{"formula": "Si–S–Si dimer capped by HO– on the left and –NH₂ on the right", "xc": "r2SCAN ΔSCF with a full core hole", "O 1s CLS [eV]": -1.25, "N 1s CLS [eV]": 0.33, "ΔEB(Si 2p) of the left atom [eV]": 1.14, "2p core-level shift (CLS) of the right-hand silicon atom [eV]": 1.31}
{"formula": "H₂N–Si–Si(O)–OCH₃ surface dimer", "xc": "Quantum ESPRESSO (PBE, equivalent core)", "O 1s CLS [eV]": 0.15, "ΔEB(Si 2p) of the left atom [eV]": 0.51}
{"formula": "H–Si–NH–Si(O)–CN surface dimer (ε = −1%)", "xc": "Quantum ESPRESSO (PBE, equivalent core)", "O 1s CLS [eV]": -1.07, "2p core-level shift (CLS) of the right-hand silicon atom [eV]": 1.82}
{"formula": "F–Si(O)(O)–O–Si–SH dimer under −1.5% strain", "xc": "Quantum ESPRESSO (PBE, equivalent core)", "O 1s CLS [eV]": 0.00, "2p core-level shift (CLS) of the right-hand silicon atom [eV]": 1.59}
{"formula": "+0.5% strained H₂N-Si-O-Si(O)(O)-F surface dimer", "xc": "VASP (PBE, half hole)", "O 1s CLS [eV]": -0.18, "2p core-level shift (CLS) of the right-hand silicon atom [eV]": 4.17}
{"formula": "H3C–Si–CH2–Si–OH dimers", "xc": "Quantum ESPRESSO (PBE, equivalent core)", "O 1s CLS [eV]": 0.16, "ΔEB(Si 2p) of the left atom [eV]": 0.65}
{"formula": "NH-bridged silicon dimer with H₃CO (left) and Cl (right) terminations at +1.5% strain", "xc": "VASP (PBE, half hole)", "O 1s CLS [eV]": -0.40, "2p core-level shift (CLS) of the right-hand silicon atom [eV]": 1.29}